DFT results

Calculations on Y2BiWO8 (Cmmm) with r2SCAN yield a DOS at E<sub>F</sub> with SOC of 0.16 per eV per atom.
Calculations on Sc<sub>4</sub>Rh<sub>2</sub>PdCu (R-3m) with r2SCAN yield a product of resistivity and electron mean free path along the least favourable axis of 11.6 ×10⁻¹⁶ Ω m².
With r2SCAN, we obtain for Ti5KO8 (Cm) a G of 45 GPa and a modulus of elasticity of 119 GPa.
Calculations on an a-Zr<sub>0.6</sub>Hf<sub>0.4</sub>O<sub>2</sub>/SiGe stack with dielectric-dependent PBE0 (remark: a learned potential made the glass; this method failed its lab check) yield a computed E<sub>g</sub>,ins of 5.633 eV.
With r2SCAN, we obtain for V<sub>4</sub>Cr<sub>3</sub>Rh (P4/mmm) a mean net atomic charge of V from Bader analysis of 0.65 e, a mean net atomic charge of Cr from Bader analysis of -0.29 e and a mean net atomic charge of Rh from Bader analysis of -1.74 e.
With r2SCAN with HSE06 band edges, we obtain for the Al<sub>V</sub> defect in AlVO<sub>4</sub> (P-1) (Wyckoff site 2i, x = 0.2, y = 0.1, z = 0.84) (remark: further charges may be stable) a PL FWHM (300 K, hole capture, initial charge -2) of 0.58 eV.
With PBEsol, we obtain for tetragonal SiS<sub>2</sub> (uniaxial strain ε = -3% along [001]) a strain energy of 1.257 meV/atom and a uniaxial stress (tension positive) of -0.622 GPa.
Calculations on Rb(NH3)2I (C2/c) with r2SCAN+rVV10 yield an energy above the convex hull of 10 meV/atom, an energy of cohesion of 3.21 eV atom⁻¹, a calculated density of 2.72 g/cm3 and a formation enthalpy with spin-orbit coupling of -0.621 eV atom⁻¹.
With r2SCAN with HSE06 band edges, we obtain for Cr vacancy in SrCrO4 (I41/a) a (1-/0) CTL above the VBM of 3.43 eV, a (1-/0) CTL below the CBM of 0.42 eV, a (2-/1-) CTL above the VBM of 3.75 eV and a (2-/1-) CTL below the CBM of 0.10 eV.
With r2SCAN+U, we obtain for Bi2CeO4Te (P4/mmm) an average QTAIM atomic volume of Ce of 15.3 Å3, an average QTAIM atomic volume of Bi of 19.6 Å3, an average QTAIM atomic volume of O of 12.9 Å3 and an average QTAIM atomic volume of Te of 36.5 Å3.
Calculations on BiSnSe3 (P21/m) with r2SCAN+rVV10 yield an ε″ (interband, 0.5 eV) of 13, an ε″ (interband, 0.75 eV) of 4.0, an ε″ (interband, 1 eV) of 1.7, an ε″ (interband, 1.25 eV) of 5.7, an ε″ (interband, 1.5 eV) of 9.2 and an ε″ (interband, 2 eV) of 8.6.
With PBEsol, we obtain for ZrSeS (P3m1) a volume per atom of 23.6 Å^3/atom.